BaPb3-type YAl<sub>3</sub> by DFT (r2SCAN) -> electronic DOS at the Fermi energy 0.31 per eV per atom